CsPuSF2 (space group Cmcm) / DFT (r2SCAN) / unit cell volume 493.2 Å³ / number of atoms in the cell 20 / volume per atom 24.66 Å³
Sr3NiIr2O9 (space group P-3m1) / r2SCAN+U / volume of the conventional unit cell 184.2 Å³ / number of atoms in the cell 15
LaAgO3 (space group Ama2) / optB88-vdW / volume of the conventional unit cell 307.5 Å³ / number of formula units Z 4
Zr2MoC2 (space group P4/mbm) / DFT (r2SCAN) / volume of the unit cell (Z = 2) 129.4 Å³
Fe2C (space group Pnnm) / r2SCAN+rVV10 / conventional cell volume 56.34 Å³ / number of atoms in the cell 6 / volume per atom 9.390 Å³
zinc blende ZnTe / DFT-PBEsol / cell volume 223.1 Å³ / number of atoms in the cell 8
HfVPtS6 (space group Cm) / rVV10 / cell volume 363.6 Å³ / number of formula units Z 2
Sr2Ag6Al3Ga (space group P-6m2) / DFT-PBEsol / cell volume 241.6 Å³ / number of formula units Z 1 / volume per atom 20.13 Å³
MoPt (space group Pmma) / MACE-MPA-0 (machine-learned potential) / unit cell volume (Z = 2) 60.82 Å³ / volume per atom 15.20 Å³
BaRuPF (space group P4/nmm) / PET-MAD-S 1.6 (machine-learned potential) / unit cell volume 156.5 Å³ / number of atoms in the cell 8
ordered GaP0.75As0.25 (space group Amm2) / optB88-vdW / volume of the conventional unit cell 351.6 Å³ / number of atoms in the cell 16 / volume per atom 21.98 Å³
BaAuP (space group I4_1md) / PET-OMat-S (machine-learned potential) / volume of the conventional unit cell 314.9 Å³ / number of formula units Z 4
ZrHfO4 (space group P21/m) / PET-MAD-S 1.6+D3(BJ) (machine-learned potential) / unit cell volume (12 atoms) 139.3 Å³
Be3Mn (space group Pm-3m) / DFT (r2SCAN) / volume of the conventional unit cell (Z = 1) 34.53 Å³ / volume per atom 8.632 Å³
Mg2CdZn3S6 (space group P3m1) / MACE-MPA-0 (machine-learned potential) / unit cell volume 211.8 Å³ / number of atoms in the cell 12 / volume per atom 17.65 Å³
HfMoSe3Te (space group P3m1) / r2SCAN+rVV10 / unit cell volume (6 atoms) 143.8 Å³
NiCoO2 (space group R-3m) / DFT-PBEsol / unit cell volume (hexagonal axes) 111.7 Å³ / number of formula units Z 3 / volume per atom 9.311 Å³
CuPS (space group Pnma) / hybrid DFT (HSE06) / unit cell volume (12 atoms) 211.1 Å³
Mg2ZnCdO4 (space group P-4m2) / DFT-PBEsol / unit cell volume (8 atoms) 102.8 Å³
marcasite-type FeSe2 (space group Pnnm) / DFT-PBEsol / cell volume V (Z = 2) 95.49 Å³
TaW4Mo (space group P-3m1) / rMS-RPBEl / unit cell volume 96.21 Å³ / number of formula units Z 1 / volume per atom 16.03 Å³
Fe3Al2Si (space group P4/mmm) / SevenNet-0 (machine-learned potential) / volume of the unit cell (6 atoms) 68.80 Å³
CaAg2VO4 (space group P-1) / r2SCAN+U / volume of the unit cell (Z = 2) 242.7 Å³
Ge (space group R-3m) / r2SCAN+SOC / unit-cell volume (hexagonal axes, 3 atoms) 57.71 Å³